Q: What does r2SCAN give for U2Cr30P19 in P-6?
A: The E above hull is 39 meV per atom, the E_coh per atom is 3.99 eV/atom, the DOS(EF) is 0.55 per eV per atom, the bare electronic specific heat coefficient γ is 65.8 mJ/(mol K²), the density is 6.53 g/cm³ and the formation energy E_f calculated with spin–orbit coupling (SOC) is -0.469 eV/atom.

Q: What does r2SCAN give for La3Pd3Ga in C2/m?
A: The E above hull is 46 meV per atom, the E_coh per atom is 4.67 eV/atom, the DOS(EF) is 0.78 per eV per atom, the bare electronic specific heat coefficient γ is 12.95 mJ/(mol K²) and the density is 7.84 g/cm³.

Q: What does r2SCAN give for FeCo4 in R-3m, no. 166?
A: The E above hull is 9 meV per atom, the E_coh per atom is 4.79 eV/atom, the DOS(EF) is 0.71 per eV per atom, the bare electronic specific heat coefficient γ is 8.40 mJ/(mol K²) and the density is 8.68 g/cm³.

Q: What does PBEsol+DMFT give for VHf3S4Te4 in P3m1, no. 156?
A: The electronic heat capacity coefficient is 19.76 mJ/(mol K²).

Task: estimate the r2SCAN+rVV10 result for PtAuBi6 in R-3, no. 148.
Answer: E above hull 60 meV per atom, E_coh per atom 3.20 eV/atom, DOS(EF) 0.44 per eV per atom, bare electronic specific heat coefficient γ 8.40 mJ/(mol K²), density 12.16 g/cm³ and formation energy E_f calculated with spin–orbit coupling (SOC) -0.006 eV/atom

Q: What does r2SCAN+rVV10 give for BaTaSe3 in P6_3/mmc, no. 194?
A: The E above hull is 0.0 meV per atom, the E_coh per atom is 5.27 eV/atom, the DOS(EF) is 0.25 per eV per atom, the bare electronic specific heat coefficient γ is 3.00 mJ/(mol K²), the density is 7.06 g/cm³ and the formation energy E_f calculated with spin–orbit coupling (SOC) is -1.534 eV/atom.

Task: estimate the r2SCAN result for Zr4FeRh3 in P4/mmm.
Answer: E above hull 59 meV per atom, E_coh per atom 6.10 eV/atom, DOS(EF) 0.66 per eV per atom, bare electronic specific heat coefficient γ 12.40 mJ/(mol K²) and density 8.70 g/cm³

Task: estimate the PBEsol+DMFT result for the (110) surface of Ti3Fe2Pd in P4/mmm (6.1 Å film).
Answer: electronic heat capacity coefficient 20.736 mJ/(mol K²)

Q: What does r2SCAN+rVV10, harmonic, at constant volume give for Ag2InAlSe4 in I-4?
A: The harmonic heat capacity at 298 K by r2SCAN is 188.0 J/(mol K).

Q: What does r2SCAN give for Rb3Ag2F6 in I4/mmm?
A: The E above hull is 13 meV per atom, the E_coh per atom is 3.39 eV/atom, the DOS(EF) is 0.15 per eV per atom, the bare electronic specific heat coefficient γ is 4.0 mJ/(mol K²) and the density is 4.63 g/cm³.

Q: What does r2SCAN+U give for BaNi4O8 in R-3m?
A: The 300 K volume is 13.78 Å3/atom, the mass density at 300 K is 4.63 g/cm³, the static bulk modulus is 94 GPa, the bulk modulus K at T = 0 K is 92 GPa, the bulk modulus K at T = 300 K is 91 GPa and the isobaric heat capacity at 300 K is 233 J/(mol K).

Task: estimate the r2SCAN result for Ag6SiF12 in R-3.
Answer: constant-volume heat capacity at 50 K 158 J/(mol K), constant-volume heat capacity at 100 K 262 J/(mol K), constant-volume heat capacity at 200 K 369 J/(mol K), constant-volume heat capacity at 298 K 414 J/(mol K), constant-volume heat capacity at 600 K 456 J/(mol K) and constant-volume heat capacity at 1000 K 467 J/(mol K)

Task: estimate the r2SCAN result for BaY2Si3O10 in P2_1/m, no. 11.
Answer: constant-volume heat capacity at 50 K 48 J/(mol K), constant-volume heat capacity at 100 K 117 J/(mol K), constant-volume heat capacity at 200 K 216 J/(mol K), constant-volume heat capacity at 298 K 275 J/(mol K), constant-volume heat capacity at 600 K 354 J/(mol K) and constant-volume heat capacity at 1000 K 381 J/(mol K)

Task: estimate the r2SCAN result for Ni7Al12 in P-1, no. 2.
Answer: E above hull 54 meV per atom, E_coh per atom 4.52 eV/atom, DOS(EF) 0.25 per eV per atom, bare electronic specific heat coefficient γ 11.0 mJ/(mol K²) and density 4.92 g/cm³

Task: estimate the PBEsol+DMFT result for RhB in Immm.
Answer: electronic heat capacity coefficient 2.288 mJ/(mol K²)

Q: What does r2SCAN give for ScCo5Al4 in P4/mmm, no. 123?
A: The E above hull is 43 meV per atom, the E_coh per atom is 4.65 eV/atom, the DOS(EF) is 0.27 per eV per atom, the bare electronic specific heat coefficient γ is 6.5 mJ/(mol K²) and the density is 6.12 g/cm³.